DFT results

Within SevenNet-0 (machine-learned potential), YNiSi (I4$_{1}$md) is found to have a conventional cell volume (12 atoms) of 217.4 Å³. Within GGA-PBEsol, Sr$_{2}$ZrSnO$_{6}$ (P4mm) is found to have a cell volume V (10 atoms) of 137.8 Å³ and a volume per atom of 13.78 Å³. Pb$_{4}$Sn$_{2}$Mg$_{2}$Te$_{3}$S$_{5}$ (P1) was studied in HSE, where its unit cell volume equals 469.0 Å³, its number of formula units Z equals 1 and its volume per atom equals 29.31 Å³. Cs$_{2}$CdH$_{2}$Br$_{6}$ (C2/m) was studied in r2SCAN+rVV10, where its cell volume (22 atoms) equals 667.7 Å³. Within r²SCAN, SnWO5 (Pmc21) is found to have a cell volume V of 220.9 Å³ and a number of formula units Z of 2. titanium monoarsenide (P6$_{3}$/mmc) was studied in LDA, where its unit cell volume (8 atoms) equals 130.9 Å³. Within r²SCAN, Hf4MnFe3 (P4/mmm) is found to have a cell volume V of 126.8 Å³ and a number of formula units Z of 1. Ti$_{2}$RhAuAl$_{2}$ (P-6m2) was studied in r²SCAN, where its cell volume V equals 93.42 Å³ and its number of atoms in the cell equals 6. Within r²SCAN, TiTaNb$_{4}$N$_{6}$ (P-6m2) is found to have a volume of the conventional unit cell (12 atoms) of 125.5 Å³. Within r²SCAN, MgPd$_{9}$Al$_{2}$ (P4/mmm) is found to have a volume of the conventional unit cell (12 atoms) of 176.9 Å³. Within PET-OMAD-S (machine-learned potential), AlGa3O6 (Cm) is found to have a volume of the unit cell of 206.7 Å³ and a number of formula units Z of 2. Within WC, scandium orthoniobate (I4$_{1}$/amd) is found to have a unit cell volume (Z = 4) of 309.8 Å³. Within r2SCAN+rVV10, NaBC (P6$_{3}$/mmc) is found to have a unit cell volume (Z = 2) of 56.22 Å³. lithium aluminum tetrabromide (P-4m2) was studied in PBE+D3, where its cell volume equals 150.4 Å³ and its number of atoms in the cell equals 6. Within GGA-PBEsol, Na$_{2}$MgZrTe$_{4}$ (P2/m) is found to have a cell volume (Z = 1) of 226.2 Å³. Within r²SCAN, ScCuAl$_{4}$ (I4/mmm) is found to have a cell volume V of 753.1 Å³ and a number of atoms in the cell of 48.